formula & symmetry & functional & result \\
\hline
Co3Ni & P-6m2 & AM05 & magnetic moment 5.40 μB/formula unit \\
Ti7GeV16O56 & R-3 & r2SCAN & total magnetic moment 0.00 μB/formula unit \\